[Tersoff (force field)] O2Si in C2, No. 5: unit-cell volume (24 atoms) = 447.5 Å³
[SevenNet-l3i5 (machine-learned potential)] BaGa4O8Pb in Pm, No. 6: unit-cell volume = 227.9 Å³, number of atoms in the cell = 14
[DFT (r2SCAN)] MnNiPtCu in F-43m: unit-cell volume (Z = 4) = 207.5 Å³
[DFT (r2SCAN)] FePd2 in P-3m1, No. 164: unit-cell volume = 42.60 Å³, number of atoms in the cell = 3, volume per atom = 14.20 Å³
[r²SCAN+D4] MgSb2Si in Pna21, No. 33: unit-cell volume = 480.6 Å³, number of formula units Z = 4
[GFN1-xTB (tight binding)] Pb3Se4Sn in Pm-3m, No. 221: unit-cell volume (Z = 1) = 200.1 Å³, volume per atom = 25.01 Å³
[DFT (r2SCAN)] Na5O4Pb in Pmmn, No. 59: unit-cell volume = 321.8 Å³, number of atoms in the cell = 20
[PET-OMat-S (machine-learned potential)] Co2HfZnZr in C2, No. 5: unit-cell volume = 157.1 Å³, number of atoms in the cell = 10